AuGaTe (space group P21/c) by r2SCAN+rVV10 → mean atoms-in-molecules (AIM) basin volume for Au 27.0 Å^3, mean atoms-in-molecules (AIM) basin volume for Ga 16.4 Å^3, mean atoms-in-molecules (AIM) basin volume for Te 31.6 Å^3
PuNiIr (space group Imma) by r2SCAN → mean atoms-in-molecules (AIM) basin volume for Pu 18.3 Å^3, mean atoms-in-molecules (AIM) basin volume for Ni 12.5 Å^3, mean atoms-in-molecules (AIM) basin volume for Ir 18.9 Å^3